DFT results

crystal	symmetry	method	result
tetragonal Pb2AcLiSe4	I4/mmm	DFT (r2SCAN)	volume of the conventional unit cell 465.7 Å³; number of atoms in the cell 16; volume per atom 29.11 Å³
monoclinic SnZrS4	P2/m	PET-OMat-S+D3(BJ) (machine-learned potential)	volume of the unit cell (Z = 1) 133.9 Å³